Calculated properties

monoclinic Al1 P4 Ti3 (P2/m)
functional: r2SCAN+rVV10
volume of the unit cell: 530.6 Å³
number of formula units Z: 4
volume per atom: 16.58 Å³

triclinic Cd5 K1 Ti1 (P-1)
functional: r²SCAN
conventional cell volume: 1863 Å³
number of formula units Z: 10

LiSiBO4 (I-4)
functional: r2SCAN+D4
conventional cell volume: 130.3 Å³
number of formula units Z: 2

tetragonal La2 Ni1 O6 Si1 (P4/mmm)
functional: GGA-PBEsol
remark: not the ground state
cell volume: 107.6 Å³
number of formula units Z: 1
volume per atom: 10.76 Å³

cubic N1 Tb1 (Fm-3m)
functional: r²SCAN
cell volume V: 119.8 Å³
number of atoms in the cell: 8
volume per atom: 14.97 Å³

SrCu3Ag2 (P6/mmm)
functional: OFR2
cell volume V (6 atoms): 106.0 Å³

tetragonal As3 In4 Te1 (I-42m)
functional: r2SCAN+rVV10
volume of the conventional unit cell: 496.0 Å³
number of formula units Z: 2

monoclinic Hf3 N4 Nb1 (C2/m)
functional: GGA-PBE
unit-cell volume: 185.5 Å³
number of atoms in the cell: 16

hexagonal Cr1 Mo2 N6 Ti3 (P-6)
functional: MACE-MPA-0 (machine-learned potential)
unit cell volume (Z = 1): 122.8 Å³

cubic ordered Zn0.25Cd0.75Te (P-43m)
functional: Stillinger-Weber (force field)
unit cell volume (8 atoms): 260.1 Å³
volume per atom: 32.52 Å³

Ba2CdF6 (P-3m1)
functional: HSE
cell volume: 145.8 Å³
number of formula units Z: 1

monoclinic O6 Sb1 Sn1 Ta1 (C2)
functional: MACE-MPA-0 (machine-learned potential)
cell volume: 487.5 Å³
number of formula units Z: 4

tetragonal Ca1 Pd2 Zr2 (I4/mmm)
functional: r²SCAN
cell volume V: 231.9 Å³
number of formula units Z: 2

orthorhombic Ca1 Ga1 Ge1 Zn2 (Imm2)
functional: r²SCAN
volume of the conventional unit cell (Z = 2): 187.8 Å³

monoclinic Cu5 In1 (C2/m)
functional: PET-OMat-S (machine-learned potential)
conventional cell volume (12 atoms): 161.6 Å³

monoclinic Ge2 Hf1 Si2 Ti3 (Pm)
functional: GGA-PBEsol
cell volume V (8 atoms): 125.6 Å³
volume per atom: 15.70 Å³

orthorhombic Be1 Cl3 Rb1 (Cmc21)
functional: HSE
conventional cell volume (Z = 4): 574.3 Å³
volume per atom: 28.72 Å³

ZrCu6Si2 (P4/mmm)
functional: r2SCAN+rVV10
cell volume (9 atoms): 116.3 Å³

Au2CdZn (P4/mmm)
functional: SevenNet-l3i5 (machine-learned potential)
remark: doubtful: it relaxed to a cell whose proportions differ from the given one's by over 8%
unit cell volume: 71.20 Å³
number of formula units Z: 1
volume per atom: 17.80 Å³

tetragonal Ca2 Pt1 Si2 (P4/mbm)
functional: r²SCAN
unit cell volume (10 atoms): 197.8 Å³
volume per atom: 19.78 Å³

rhombohedral Ca1 Cl6 Pd1 (R-3)
functional: GGA-PBE
cell volume (hexagonal axes): 609.2 Å³
number of formula units Z: 3
volume per atom: 25.38 Å³

Tl2AcPuS4 (P2/m)
functional: r2SCAN+rVV10
cell volume V: 231.4 Å³
number of formula units Z: 1

monoclinic Co2 Ni1 Si2 V1 (P21/m)
functional: GGA-PBEsol
cell volume: 134.7 Å³
number of formula units Z: 2

GeBi2Te4 (R-3m)
functional: r2SCAN+rVV10
cell volume (hexagonal axes): 683.3 Å³
number of atoms in the cell: 21

hexagonal Na1 O3 Rb1 Te1 (P63)
functional: GGA-PBE
volume of the conventional unit cell: 235.9 Å³
number of formula units Z: 2

trigonal Os2 Sc3 Tl1 (P-3m1)
functional: r²SCAN
unit cell volume: 109.1 Å³
number of atoms in the cell: 6
volume per atom: 18.18 Å³

monoclinic C2H6Zn (P21/c)
functional: rVV10
cell volume V (36 atoms): 346.5 Å³

orthorhombic Ba2 Co1 Fe1 Mn2 P4 (C222)
functional: HSE
remark: doubtful: the cells may be in different spin or electronic states, so their differences needn't come from the stated change
volume of the conventional unit cell: 353.8 Å³
number of formula units Z: 2

tetragonal K1 La1 O6 Sc1 Ta1 (P4mm)
functional: MACE-MPA-0 (machine-learned potential)
conventional cell volume (Z = 1): 136.3 Å³
volume per atom: 13.63 Å³

tetragonal Sc1 Sr3 Zn4 (P4/mmm)
functional: r²SCAN
cell volume V: 207.3 Å³
number of formula units Z: 1

tetragonal Mo1 Pd1 Ti2 (P4/mmm)
functional: HSE
unit cell volume: 62.28 Å³
number of formula units Z: 1

monoclinic Fe7 Ni1 (C2/m)
functional: DFT-LDA
unit cell volume: 166.3 Å³
number of atoms in the cell: 16
volume per atom: 10.39 Å³